{"formula": "hafnium zirconate", "sg": "Pc", "case": "-1.5% biaxial (001) strain at constant perpendicular cell length", "xc": "rVV10", "energy relative to the unstrained cell [meV/atom]": 9.163, "mean in-plane stress, positive in tension [GPa]": -8.112}
{"formula": "wurtzite indium mononitride", "case": "+1.5% isotropic strain within the (0001) plane", "xc": "PET-OMAD-S (machine-learned potential)", "energy relative to the unstrained cell [meV/atom]": 5.101, "mean in-plane stress, positive in tension [GPa]": 3.502}
{"formula": "Mo2S3Se", "case": "sheet, -2.4% biaxial strain in its plane", "xc": "PET-OMat-S (machine-learned potential)", "energy relative to the unstrained cell [meV/atom]": 15.53, "mean in-plane stress, positive in tension [N/m]": -3.559}
{"formula": "Cs2ClBr", "sg": "P4/mmm", "case": "+1.2% isotropic strain within the (001) plane", "xc": "PET-OMAD-S (machine-learned potential)", "energy relative to the unstrained cell [meV/atom]": 1.168, "mean in-plane stress, positive in tension [GPa]": 0.429}
{"formula": "LuReNiAl", "sg": "F-43m", "case": "+1.2% isotropic strain within the (001) plane", "xc": "PET-MAD-S 1.6 (machine-learned potential)", "energy relative to the unstrained cell [meV/atom]": 2.708, "mean in-plane stress, positive in tension [GPa]": 2.283}
{"formula": "zinc-blende ZnSe", "sg": "F-43m", "case": "-2.4% uniaxial strain along [001]", "xc": "Stillinger-Weber (force field)", "energy relative to the unstrained cell [meV/atom]": 2.492, "uniaxial stress, positive in tension [GPa]": -1.446}
{"formula": "CdHgS2", "sg": "P-4m2", "case": "-2.25% biaxial (001) strain at constant perpendicular cell length", "xc": "GGA-PBE", "energy relative to the unstrained cell [meV/atom]": 10.23, "mean in-plane stress, positive in tension [GPa]": -2.751}
{"formula": "MgZn2O3", "sg": "I-4m2", "case": "+1% isotropic strain within the (100) plane", "xc": "DFT-LDA", "energy relative to the unstrained cell [meV/atom]": 1.704, "mean in-plane stress, positive in tension [GPa]": 2.335}